MACE-MPA-0 (machine-learned potential) predicts that monoclinic Au2 Bi1 In1 Sn1 in C2/m has a volume of 26.1 Å³/atom.
HSE12s predicts that CsKH2Br4 in I422 has a volume of 32.6 Å³/atom.
r2SCAN+rVV10+SOC predicts that rhombohedral Ag1 Ba2 Cu1 in R3m (-2% biaxial strain in the (11-20) plane) has a volume of 36.8 Å³/atom.
DFT-r2SCAN predicts that orthorhombic C2 Co1 La1 in Amm2 has a volume of 13.6 Å³/atom.